Calculations on Ta2Se (P4/nmm) with r²SCAN+rVV10 yield a unit cell volume (6 atoms) of 113.2 Å³.
With r²SCAN+U, we obtain for trigonal V4Ti2O9 (P-3c1) a cell volume V (30 atoms) of 309.0 Å³ and a volume per atom of 10.30 Å³.
Calculations on orthorhombic Pt3Ir3Rh2 (C222) with MACE-MPA-0 (machine-learned potential) yield a volume of the unit cell (Z = 2) of 234.6 Å³.
Calculations on rhombohedral Zn4CaS4Se (R3m) with PBEsol yield a cell volume V (hexagonal axes) of 650.5 Å³ and a number of formula units Z of 3.
Calculations on IrCu2Al3 (Cmmm) with PBEsol yield a cell volume of 156.8 Å³ and a number of atoms in the cell of 12.
Calculations on orthorhombic Ta2SiGe (Cmmm) with LDA yield a cell volume of 125.8 Å³, a number of formula units Z of 2 and a volume per atom of 15.72 Å³.
With r2SCAN, we obtain for CaAg7F12 (Immm) a unit cell volume (40 atoms) of 610.4 Å³.
With r²SCAN+rVV10, we obtain for triclinic Ta4PdCs6F28 (P-1) a volume of the unit cell of 723.1 Å³ and a number of atoms in the cell of 39.
With r2SCAN, we obtain for BaHfP2 (P4/nmm) a conventional cell volume (Z = 2) of 225.6 Å³.
With r2SCAN, we obtain for orthorhombic BiZr5 (Cmmm) a volume of the conventional unit cell (12 atoms) of 279.8 Å³.
Calculations on tetragonal Cu2Ni4FeMnN2 (I4/mmm) with r2SCAN (remark: not the ground state) yield a unit cell volume of 212.6 Å³, a number of formula units Z of 2 and a volume per atom of 10.63 Å³.
Calculations on orthorhombic RaSi (P2_12_12_1) with r2SCAN yield a unit-cell volume of 548.5 Å³ and a number of formula units Z of 8.
Calculations on monoclinic CdMg3O4 (C2/m) with PBE yield a conventional cell volume of 169.4 Å³, a number of atoms in the cell of 16 and a volume per atom of 10.59 Å³.
Calculations on tetragonal Sr2KAsO (P4/mmm) with r2SCAN yield a conventional cell volume (5 atoms) of 125.9 Å³.
Calculations on In2GaB2P5 (R3m) with PBEsol yield a conventional cell volume (hexagonal axes) of 553.2 Å³ and a number of atoms in the cell of 30.
Calculations on Au4AgSn (C2/m) with PBEsol yield a volume of the conventional unit cell of 213.6 Å³ and a number of atoms in the cell of 12.